DFT results

B2 IrAl [Pm-3m] | DFT (PBEsol) | conventional cell volume: 26.72 Å³ | number of formula units Z: 1
Ba4Tl3InBi4 [Cm] | DFT (PBEsol) | volume of the unit cell: 927.1 Å³ | number of atoms in the cell: 24